Calculated properties

Formula & Space group & Theory & Result \\
\hline
Co3OsAl4 & Im-3m & PET-OMAD-S (machine-learned potential) & cell volume (Z = 2) 190.4 Å³; volume per atom 11.90 Å³ \\
Hg3Mg5S5Se3 & P3m1 & r2SCAN & cell volume (16 atoms) 402.8 Å³ \\
WSeTe & #160 & optB88-vdW & cell volume (hexagonal axes) 213.4 Å³; number of formula units Z 3; volume per atom 23.71 Å³ \\
Bi$_6$IrO$_{12}$ & #148 & r2SCAN & cell volume (hexagonal axes, 57 atoms) 864.7 Å³ \\